First-principles data

* filled skutterudite Pt₄UGe₁₂: r²SCAN net magnetic moment 0.12 μB/atom
* CuTlKBr₄ (P1̄): r²SCAN+U+rVV10 net magnetic moment 0.00 μB/atom
* HfPd₅Mg₆Br₃₆ (P321): r²SCAN net magnetic moment 0.00 μB/atom
* Al₄Co₂Fe (I4/mmm): r²SCAN-L net magnetic moment 0.01 μB/atom
* NbLaO₃ (Pca2₁): r²SCAN net magnetic moment 0.00 μB/atom
* Mn₂BaGe₂ (I4/mmm), collinear AFM, moments changing sign from one (110) plane to the next: vdW-DF2 net magnetic moment 0.02 μB/atom
* Hf₂SbAs (Amm2): r²SCAN (remark: the magnetic order is undecided) net magnetic moment 0.03 μB/atom
* NaCaTa2O6 (Pmn21): r²SCAN net magnetic moment 0.00 μB/atom
* HfNiON (P2₁/m): r²SCAN net magnetic moment 0.00 μB/atom
* Eu5Mn2O12 (C2/m): r²SCAN net magnetic moment 1.84 μB/atom
* La₄Ge₂Bi (I4̄2d): r²SCAN (remark: the magnetic order is undecided) net magnetic moment 0.10 μB/atom
* FeLu₂KO₆ (R3̄): PBEsol+SOC net magnetic moment 0.30 μB/atom
* GaMgCu₂S₄ (I4̄2m): r²SCAN net magnetic moment 0.08 μB/atom
* CrCl₃·6H₂O (C2/c): r²SCAN+U+rVV10 net magnetic moment 0.14 μB/atom
* FeTi₂P₃O₁₂ (R3̄c): r²SCAN net magnetic moment 0.17 μB/atom
* PuMnNa₂S₄ (P2/m): r²SCAN net magnetic moment 0.00 μB/atom
* MnGa4 (Im-3m), +1.5% shear strain between [110] and [001]: LDA (remark: not the ground state) net magnetic moment 0.08 μB/atom
* Mo₁₂Gd₇PrO₄₈ (Cm): r²SCAN (remark: 4f moments left out; the magnetic order is undecided) net magnetic moment 0.10 μB/atom
* Pd₂Fe₂Hf₃As₄ (Pm): r²SCAN net magnetic moment 0.38 μB/atom
* Cu₂U₃O₈(CO₃)₂(OH)₂·4H₂O (P1̄): r²SCAN+U+rVV10 net magnetic moment 0.05 μB/atom
* B2 IrSc: PBEsol net magnetic moment 0.00 μB/atom
* MgAg₂GeTe₄ (I4̄2m): r²SCAN net magnetic moment 0.00 μB/atom
* V₆BaO₁₁ (P6₃/mmc): optB88-vdW net magnetic moment 0.56 μB/atom
* TaGdO₃ (Amm2): HSE06 net magnetic moment 0.00 μB/atom
* Ti₂IBrCl₂ (Pmn2₁): r²SCAN+U+rVV10 net magnetic moment 0.00 μB/atom
* BaRh4O8 (R-3m): r²SCAN net magnetic moment 0.00 μB/atom
* Y₂N (R3̄m): rev-vdW-DF2 net magnetic moment 0.00 μB/atom
* OsZr₃Sc₃Sb₂ (P6̄2m): PBEsol net magnetic moment 0.00 μB/atom
* Zr₅B₄ (R3̄m): r²SCAN net magnetic moment 0.00 μB/atom
* RhIr₂Co₂ (P4/n), superlattice with a 2 + 2 repeat: PBEsol net magnetic moment 0.65 μB/atom
* FeZnO₂ (Pmmm): HSE06 net magnetic moment 0.00 μB/atom
* Co₂Se (Cmcm), at the lattice parameters of Co₂Te: SCAN+rVV10 net magnetic moment 1.08 μB/atom